r2SCAN+rVV10 predicts that HgCdS2 in R-3m has a mean electron mass of 0.23 electron masses.

r²SCAN predicts that Sc6AsTe3S2 in C2/m has an absorption of a small sphere in water (400 to 700 nm) of 18 μm²/μm³ and an absorption of a small sphere in water (700 to 1350 nm) of 11 μm²/μm³.

r²SCAN gives intermetallic La7Pt5 in C2/m a unscreened plasma energy of free electrons of 2.44 eV, a least unscreened plasma energy over polarisations of 2.27 eV, a lowest plasmon of 11.39 eV, a plasmonic quality −ε1/ε2 at 633 nm of 0.52, a sunlight absorbed by an opaque piece of 42 % and a daylight through a 10 nm film of 41 %.

r²SCAN predicts that Sc4MgZn3 in P4/mmm has a mean Bader charge (Sc) of 1.33 e, a mean Bader charge (Mg) of -0.31 e and a mean Bader charge (Zn) of -1.68 e.

r²SCAN predicts that non-crystalline In-Al-Sn-Si-O (cation ratio In:Al:Sn:Si = 56:18:15:11) (remark: a learned potential made the glass) has a static dielectric constant of 13.324.

r2SCAN+U gives RbTlCoO3 (rubidium thallium cobalt oxide) in P-1 a net moment of 0.00 μB per atom.

r2SCAN+SOC gives electrons in the conduction band of melilite-type Sr2ZnGe2OS6 a highest power factor over relaxation time (with a coefficient of at least 100 microvolt per K, 300 K) of 2.2 ×10¹⁰ W/(m K² s).

r²SCAN predicts that Cu5O4F in P-1 has a density of 5.92 g/cm³, an energy above competing phases of 47 meV/atom and a cohesive energy of 4.02 eV/atom.

r2SCAN with HSE06 band edges gives antisite Sc on the La sublattice (ScLa) in perovskite LaScO3 an emission width at 300 K (electron capture at charge +1) of 0.67 eV.

r2SCAN+rVV10 predicts that CsRb(SeH)2 in Pm has a volume of 30.5 Å³ per atom.

r2SCAN+U gives Co2Ta2O7 in C2/m a mean electron mass of 2.70 electron masses.

HSE06+SOC predicts that In0.25Al0.75As/In0.125Al0.875As on GaAs(001) has an electron barrier from the first layer into the second of -0.031 eV, a hole barrier from the first layer into the second of 0.109 eV, a computed first layer's gap of 1.791 eV and a computed second layer's gap of 1.869 eV.

r2SCAN+rVV10 gives C10H12O8 in P-1 an energy of formation of -0.53 eV per atom.

r²SCAN gives intermetallic URh6Pb in P4/mmm a colour CIELAB (L*) of 82, a colour CIELAB (a*) of 2, a colour CIELAB (b*) of -1 and a colour CIELAB (C*) of 2.

r2SCAN+rVV10 gives the (100) facet of RbSb (rubidium antimonide) in P21/c a surface ionization energy of 2.57 eV.

r²SCAN gives Sr2TiGeO6 in Fm-3m a net moment of 0.00 μB per atom.

r²SCAN predicts that amorphous Fe61B24Zr15 (remark: a learned potential made the glass) has a harmonic heat capacity (100 K) of 0.221 J/(g K), a harmonic heat capacity (150 K) of 0.310 J/(g K), a harmonic heat capacity (200 K) of 0.365 J/(g K), a harmonic heat capacity (250 K) of 0.400 J/(g K), a harmonic heat capacity (300 K) of 0.423 J/(g K) and a harmonic heat capacity (400 K) of 0.451 J/(g K).

HSE06 gives Sr2OCl2 in Ibam a computed band gap of 4.97 eV.

r²SCAN gives BaSc(AsO4)2 in C2/m a field gradient Vzz (Ba) of -15.0 ×10²¹ V/m², a field gradient's asymmetry (Ba) of 0.12, a quadrupole coupling size (Ba) of 85.5 MHz, a highest NQR line (Ba) of 42.9 MHz, a field gradient Vzz (Sc) of -1.10 ×10²¹ V/m² and a field gradient's asymmetry (Sc) of 0.17.

r2SCAN with HSE06 band edges predicts that a missing Os atom (VOs) in Os2Si3 (osmium silicide) in Pbcn (growth environment most conducive to this defect, lattice site 4c (0, 0.04, 0.25)) (remark: further charges may be stable) has a formation energy with Fermi level at valence band top (charge +2) of 0.42 eV, a formation energy with Fermi level at valence band top (charge +1) of 1.46 eV, a formation energy with Fermi level at valence band top (charge 0) of 2.31 eV, a formation energy with Fermi level at valence band top (charge -1) of 3.42 eV and a formation energy with Fermi level at valence band top (charge -2) of 4.37 eV.

In experiments on MgO (Fm-3m), the band gap is 7.8 eV (rock-salt, approximate). DD-r2SCANH gives MgO (magnesium oxide) in Fm-3m a computed band gap of 8.65 eV.

r2SCAN+rVV10 predicts that K2PdTe2 (potassium palladium telluride) in Immm has an energy of formation of -0.93 eV per atom.

r²SCAN predicts that K2CN2 in C2/m has a computed band gap of 3.86 eV.

r²SCAN predicts that intermetallic Y2Pd in Pnma has a permittivity at 633 nm (ε1) of -2.4 and a permittivity at 633 nm (ε2) of 16.

Boltzmann equation in PET-MAD, on a structure that the potential relaxed and DFT didn't gives SrPo in Fm-3m (temperature: 300) a mean lattice thermal conductivity at 300 K by the Boltzmann equation in a learned potential of 6.02 W/(m K), a lattice thermal conductivity in its best direction at 300 K by the Boltzmann equation in a learned potential of 6.02 W/(m K), a lattice thermal conductivity in its worst direction at 300 K by the Boltzmann equation in a learned potential of 6.02 W/(m K), a ratio of the best direction's lattice thermal conductivity to the worst's at 300 K by the Boltzmann equation in a learned potential of 1.00, a mean lattice thermal conductivity with one isotope of each element at 300 K by the Boltzmann equation in a learned potential of 6.02 W/(m K) and a mean width of the phonons, as a share of their frequency, at 300 K by the Boltzmann equation in a learned potential of 1.60 %.

r²SCAN gives MnCo3 in Immm a mean interband ε2 from 800 to 2500 nm of 24.

r²SCAN predicts that intermetallic Zr3Co2NiAl3 in P-62m has a permittivity at 633 nm (ε1) of 5.6 and a permittivity at 633 nm (ε2) of 34.

r²SCAN predicts that intermetallic HfNb2Be9 in R-3m has a unscreened plasma energy of free electrons of 3.24 eV, a least unscreened plasma energy over polarisations of 2.85 eV, a lowest plasmon of 19.10 eV, a plasmonic quality −ε1/ε2 at 633 nm of 0.08, a sunlight absorbed by an opaque piece of 41 % and a daylight through a 10 nm film of 25 %.

r2SCAN with HSE06 band edges gives As on Ge's site in GeSi3 in P-4m2 a transition level above valence band (+1/0) of 0.89 eV and a transition level below conduction band (+1/0) of 0.04 eV.

PBEsol predicts that TiMn2B (titanium manganese boride) in Cmcm has a density of 6.803 g/cm³, a mean distance to the nearest neighbour of 2.147 Å, a lattice constant a of 2.898 Å, a lattice constant b of 8.650 Å, a lattice constant c of 6.565 Å and a mean distance from Ti to its 15 nearest neighbours of 2.644 Å.

PBEsol+DMFT predicts that Zr4MnPdP2 (zirconium manganese palladium phosphide) in Pm has a largest lasting moment of a d shell in the paramagnet of 1.934 μB, a largest instantaneous moment of a d shell of 2.673 μB and a mass enhancement of the quasiparticles of 2.263.

r²SCAN predicts that AgHfGeO5 in C2/c has a field gradient Vzz (Ge) of 5.06 ×10²¹ V/m², a field gradient's asymmetry (Ge) of 0.28, a quadrupole coupling size (Ge) of 24.0 MHz and a highest NQR line (Ge) of 3.97 MHz.